* low-temperature monoclinic BaBiO3 (space group P21/c): HSE06 + spin-orbit coupling undoped Seebeck coefficient α at 600 K (scattering rate ∝ DOS) -468 μV K⁻¹, undoped Seebeck coefficient α at 900 K (scattering rate ∝ DOS) -315 μV K⁻¹
* CrIr3Na4S8 (space group R-3m): r2SCAN Curie–Weiss θ -62 K